DFT results

With r²SCAN, we obtain for monoclinic CdAg4Ge2S7 [Cc, No. 9] a vibrational entropy S_vib at T = 50 K of 109 J/(mol K), a vibrational entropy S_vib at T = 100 K of 225 J/(mol K), a vibrational entropy S_vib at T = 200 K of 402 J/(mol K), a vibrational entropy S_vib at T = 298 K of 525 J/(mol K), a vibrational entropy S_vib at T = 600 K of 759 J/(mol K) and a vibrational entropy S_vib at T = 1000 K of 934 J/(mol K).
Calculations on orthorhombic Al12CoFe [Amm2, No. 38] with r²SCAN yield a vibrational entropy S_vib at T = 50 K of 17 J/(mol K), a vibrational entropy S_vib at T = 100 K of 76 J/(mol K), a vibrational entropy S_vib at T = 200 K of 220 J/(mol K), a vibrational entropy S_vib at T = 298 K of 335 J/(mol K), a vibrational entropy S_vib at T = 600 K of 561 J/(mol K) and a vibrational entropy S_vib at T = 1000 K of 736 J/(mol K).
Calculations on tetragonal LaSrS2F [P4/nmm, No. 129] with r²SCAN yield a vibrational entropy S_vib at T = 50 K of 18.5 J/(mol K), a vibrational entropy S_vib at T = 100 K of 57.5 J/(mol K), a vibrational entropy S_vib at T = 200 K of 122.5 J/(mol K), a vibrational entropy S_vib at T = 298 K of 167.5 J/(mol K), a vibrational entropy S_vib at T = 600 K of 251.0 J/(mol K) and a vibrational entropy S_vib at T = 1000 K of 314.0 J/(mol K).
Calculations on rhombohedral CoSnB2O6 [R-3, No. 148] with r2SCAN+U yield a vibrational entropy S_vib at T = 50 K of 5 J/(mol K), a vibrational entropy S_vib at T = 100 K of 26 J/(mol K), a vibrational entropy S_vib at T = 200 K of 84 J/(mol K), a vibrational entropy S_vib at T = 298 K of 138 J/(mol K), a vibrational entropy S_vib at T = 600 K of 267 J/(mol K) and a vibrational entropy S_vib at T = 1000 K of 381 J/(mol K).
With r2SCAN+rVV10, we obtain for CuSbTe2 [Pnma] a vibrational entropy S_vib at T = 50 K of 35.2 J/(mol K), a vibrational entropy S_vib at T = 100 K of 80.8 J/(mol K), a vibrational entropy S_vib at T = 200 K of 141.6 J/(mol K), a vibrational entropy S_vib at T = 298 K of 180.0 J/(mol K), a vibrational entropy S_vib at T = 600 K of 248.8 J/(mol K) and a vibrational entropy S_vib at T = 1000 K of 299.2 J/(mol K).
Calculations on rhombohedral AlBiO3 with r²SCAN yield a vibrational entropy S_vib at T = 50 K of 10.0 J/(mol K), a vibrational entropy S_vib at T = 100 K of 28.0 J/(mol K), a vibrational entropy S_vib at T = 200 K of 66.0 J/(mol K), a vibrational entropy S_vib at T = 298 K of 100.0 J/(mol K), a vibrational entropy S_vib at T = 600 K of 174.5 J/(mol K) and a vibrational entropy S_vib at T = 1000 K of 235.5 J/(mol K).
Calculations on tetragonal AlMnFe2 [I4mm, No. 107] with r²SCAN yield a vibrational entropy S_vib at T = 50 K of 5.2 J/(mol K), a vibrational entropy S_vib at T = 100 K of 27.2 J/(mol K), a vibrational entropy S_vib at T = 200 K of 73.6 J/(mol K), a vibrational entropy S_vib at T = 298 K of 108.0 J/(mol K), a vibrational entropy S_vib at T = 600 K of 174.0 J/(mol K) and a vibrational entropy S_vib at T = 1000 K of 224.4 J/(mol K).
Calculations on orthorhombic MnCaO2 [Pmmn, No. 59] with r2SCAN+U yield a vibrational entropy S_vib at T = 50 K of 3.6 J/(mol K), a vibrational entropy S_vib at T = 100 K of 18.8 J/(mol K), a vibrational entropy S_vib at T = 200 K of 56.4 J/(mol K), a vibrational entropy S_vib at T = 298 K of 87.6 J/(mol K), a vibrational entropy S_vib at T = 600 K of 151.2 J/(mol K) and a vibrational entropy S_vib at T = 1000 K of 200.8 J/(mol K).
Calculations on trigonal Sr2BaAs2 [P-3m1, No. 164] with r2SCAN+rVV10 yield a vibrational entropy S_vib at T = 50 K of 38.0 J/(mol K), a vibrational entropy S_vib at T = 100 K of 96.0 J/(mol K), a vibrational entropy S_vib at T = 200 K of 173.0 J/(mol K), a vibrational entropy S_vib at T = 298 K of 221.0 J/(mol K), a vibrational entropy S_vib at T = 600 K of 307.0 J/(mol K) and a vibrational entropy S_vib at T = 1000 K of 370.5 J/(mol K).
Calculations on triclinic Sr3P4O13 [P-1, No. 2] with r²SCAN yield a vibrational entropy S_vib at T = 50 K of 32 J/(mol K), a vibrational entropy S_vib at T = 100 K of 110 J/(mol K), a vibrational entropy S_vib at T = 200 K of 256 J/(mol K), a vibrational entropy S_vib at T = 298 K of 374 J/(mol K), a vibrational entropy S_vib at T = 600 K of 642 J/(mol K) and a vibrational entropy S_vib at T = 1000 K of 874 J/(mol K).
Experimentally, Hf (α hexagonal) has a standard entropy of 43.6 J/(mol K). With r²SCAN, we obtain for hexagonal Hf [P63/mmc, No. 194] a vibrational entropy S_vib at T = 50 K of 7.4 J/(mol K), a vibrational entropy S_vib at T = 100 K of 19.8 J/(mol K), a vibrational entropy S_vib at T = 200 K of 35.6 J/(mol K), a vibrational entropy S_vib at T = 298 K of 45.3 J/(mol K), a vibrational entropy S_vib at T = 600 K of 62.5 J/(mol K) and a vibrational entropy S_vib at T = 1000 K of 75.3 J/(mol K).
With r²SCAN, we obtain for monoclinic TlZnSO4Cl [P21/c, No. 14] a vibrational entropy S_vib at T = 50 K of 48.8 J/(mol K), a vibrational entropy S_vib at T = 100 K of 102.4 J/(mol K), a vibrational entropy S_vib at T = 200 K of 178.4 J/(mol K), a vibrational entropy S_vib at T = 298 K of 232.8 J/(mol K), a vibrational entropy S_vib at T = 600 K of 347.2 J/(mol K) and a vibrational entropy S_vib at T = 1000 K of 442.4 J/(mol K).
With r²SCAN, we obtain for monoclinic B8O [Pm, No. 6] a vibrational entropy S_vib at T = 50 K of 0.0 J/(mol K), a vibrational entropy S_vib at T = 100 K of 2.7 J/(mol K), a vibrational entropy S_vib at T = 200 K of 18.9 J/(mol K), a vibrational entropy S_vib at T = 298 K of 46.8 J/(mol K), a vibrational entropy S_vib at T = 600 K of 141.3 J/(mol K) and a vibrational entropy S_vib at T = 1000 K of 237.6 J/(mol K).
Measurements on Si (Fd-3m) find a standard entropy of 18.83 J/(mol K) (298.15 K). With r²SCAN, we obtain for BC8 Si a vibrational entropy S_vib at T = 50 K of 0.9 J/(mol K), a vibrational entropy S_vib at T = 100 K of 4.4 J/(mol K), a vibrational entropy S_vib at T = 200 K of 12.8 J/(mol K), a vibrational entropy S_vib at T = 298 K of 20.2 J/(mol K), a vibrational entropy S_vib at T = 600 K of 35.7 J/(mol K) and a vibrational entropy S_vib at T = 1000 K of 48.1 J/(mol K).
With r2SCAN+rVV10, we obtain for trigonal CdPb2Br6 [P-3, No. 147] a vibrational entropy S_vib at T = 50 K of 100.8 J/(mol K), a vibrational entropy S_vib at T = 100 K of 216.0 J/(mol K), a vibrational entropy S_vib at T = 200 K of 359.1 J/(mol K), a vibrational entropy S_vib at T = 298 K of 446.4 J/(mol K), a vibrational entropy S_vib at T = 600 K of 602.1 J/(mol K) and a vibrational entropy S_vib at T = 1000 K of 716.4 J/(mol K).
With r2SCAN+U, we obtain for CuCoF7 [Imma] a vibrational entropy S_vib at T = 50 K of 17.1 J/(mol K), a vibrational entropy S_vib at T = 100 K of 55.8 J/(mol K), a vibrational entropy S_vib at T = 200 K of 136.8 J/(mol K), a vibrational entropy S_vib at T = 298 K of 203.4 J/(mol K), a vibrational entropy S_vib at T = 600 K of 342.9 J/(mol K) and a vibrational entropy S_vib at T = 1000 K of 453.6 J/(mol K).